We ran HSE06 + spin-orbit coupling on electrons in B6Ba6O18SrZr in R-3 (remark: The electrons are so heavy that they may hop rather than move in bands, which the calculation assumes) and found that its Seebeck coefficient at 900 K (doping 1e+18 per cm³) is -813 μV/K, its Seebeck coefficient at 900 K (doping 1e+19 per cm³) is -615 μV/K, its Seebeck coefficient at 900 K (doping 1e+20 per cm³) is -416 μV/K and its Seebeck coefficient at 900 K (doping 1e+21 per cm³) is -214 μV/K.
We ran r2SCAN+U on BaF7FeMn in C2/c and found that its bulk modulus is 68 GPa.
When GeRuSe in Pmn2_1 is calculated with r2SCAN shifted to the HSE06 gap, the calculated onset above band gap is 0.35 eV, the onset of direct absorption at 10 per μm is 1.85 eV, the direct absorption at 589 nm is 26 per μm and the efficiency of an ideal solar cell 0.5 μm thick by direct absorption is 22.5 %.
We ran r2SCAN with HSE06 band edges on N_O in M-type O4TaTb (site 8f at 0.24 0.47 0.21) and found that its zero phonon line (electron capture at charge 0) is 3.81 eV, its relaxation energy (electron capture at charge 0) is 1.19 eV, its mean phonon energy (electron capture at charge 0) is 52 meV, its lower bound on the Huang Rhys factor (electron capture at charge 0) is 22.9 and its emission peak if radiative (electron capture at charge 0) is 2.62 eV.
We ran mTASK on AgCN in R3m (-1% biaxial strain in the (11-20) plane) and found that its hole mass (harmonic mean over directions) is 1.842 m_e.
We ran r2SCAN + spin-orbit coupling on holes in BaGe2P2 in P42mc (remark: The undoped crystal's own electrons and holes change the coefficient by 10 μV/K or more up to 10¹⁸ per cm³ at 900 K, and the second set's often at heavier doping and lower temperature too. Those values hang on the gap, and on giving electrons and holes the same relaxation time. r2SCAN usually makes a gap too narrow. HSE06 gives these bands a gap of 1.25 eV) and found that its highest power factor over relaxation time (300 K) is 3.9 ×10¹⁰ W/(m K² s), its highest power factor over relaxation time (600 K) is 9.4 ×10¹⁰ W/(m K² s) and its highest power factor over relaxation time (900 K) is 16 ×10¹⁰ W/(m K² s).
When K2OS3U in Immm is calculated with r2SCAN+rVV10, the electron mass (along b) is 2.5 m_e and the electron mass (along a) is 4.4 m_e.
When As2Cd in I4_122 is calculated with the RPA on formation and cohesion (on r2SCAN's orbitals), the formation energy by the RPA is -0.115 eV per atom. Measurements on it find a formation enthalpy of -4.2 kcal/mol, or -0.0607 eV/atom (298 K).
When Ga4Te3Se in Pm is calculated with HISS+SOC, the calculated band gap is 0.9 eV.
When monolayer MoSSe (Se side down) on V(100) is calculated with r2SCAN+rVV10 with HSE06 band edges (remark: the sheet didn't stay whole; this method failed a lab check: a barrier's change between two contacts, against spectra), the electron barrier is 1.18 eV and the hole barrier is 0.770 eV.
We ran r²SCAN on CsTlTcF6 in P42nm and found that its other spins edge below the valence band top is 1.96 eV and its other spins edge above the conduction band bottom is 0.99 eV.
When HgS4Sn2Zn in C2/m is calculated with SevenNet-l3i5 (machine-learned potential), the lowest optical phonon at the zone centre (negative if imaginary) is -72.51 cm⁻¹.